Simulation summary

formula; symmetry; theory; remark; result
h-BN-type MgO; -; PBE+D3(BJ); -; "unit cell volume 44.10 Å³; number of formula units Z 2"
D022 TaGa3; -; DFT (PBEsol); -; "unit cell volume (8 atoms) 123.2 Å³; volume per atom 15.40 Å³"
orthorhombic Ag2O3; Fdd2, orthorhombic; AM05; -; unit cell volume (Z = 8) 501.5 Å³
monoclinic Y4Th3OsGe2Si10; Pm, monoclinic; DFT (r2SCAN); -; unit cell volume (20 atoms) 409.8 Å³
tetragonal SnSi5; I-4m2, tetragonal; GFN1-xTB (tight binding); doubtful: it relaxed to a cell whose proportions differ from the given one's by over 8%; "unit cell volume (Z = 2) 210.4 Å³; volume per atom 17.53 Å³"
orthorhombic LaGaO3; Imma, orthorhombic; hybrid DFT (HSE06); -; unit cell volume (Z = 4) 235.0 Å³
SmCrO3; Pnma; MS2; -; unit cell volume (Z = 4) 224.0 Å³
trigonal Hg2SSe; P3m1, trigonal; PET-OMAD-S (machine-learned potential); -; "unit cell volume 216.2 Å³; number of formula units Z 2; volume per atom 27.03 Å³"